Computed values

Boltzmann equation in r2SCAN gives PbThMo10Re2Se6S10 (P-1) a relative coherence contribution to the lattice thermal conductivity at 300 K (BTE, r2SCAN) of 9.55 %, a highest-to-lowest directional ratio of lattice thermal conductivity κl at 300 K obtained by solving the BTE with r2SCAN force constants of 1.50, a smallest eigenvalue of the κL tensor at 300 K (r2SCAN-BTE) of 1.10 W/m-K, a mode-averaged phonon linewidth normalized by frequency at 300 K with the r2SCAN meta-GGA of 1.2 % and a Tr(κL)/3 (r2SCAN, T = 300 K) of 1.38 W/m-K.
Boltzmann equation in r2SCAN+rVV10 predicts that ordered Ge0.5Si0.5S2 (I-4) has a relative coherence contribution to the lattice thermal conductivity at 300 K (BTE, r2SCAN) of 1.00 %, a highest-to-lowest directional ratio of lattice thermal conductivity κl at 300 K obtained by solving the BTE with r2SCAN force constants of 1.46, a smallest eigenvalue of the κL tensor at 300 K (r2SCAN-BTE) of 7.79 W/m-K, a r2SCAN BTE mode-averaged phonon linewidth normalized by frequency at 300 K of 0.70 % and an average κL at 300 K (BTE, r2SCAN) of 9.00 W/m-K.